crystal	space group	functional	result
tetragonal PdV$_2$Te$_4$	I4$_1$/amd	r²SCAN+rVV10	conventional cell volume 677.9 Å³; number of formula units Z 4; volume per atom 24.21 Å³
orthorhombic GeAl	Cmmm	DFT (LDA)	conventional cell volume 68.17 Å³; number of atoms in the cell 4
orthorhombic MgAl$_2$Te$_4$	Ama2	DFT-PBEsol	conventional cell volume (28 atoms) 892.3 Å³
β-Ga2O3	C2/m	DFT-PBE	conventional cell volume 220.1 Å³; number of atoms in the cell 20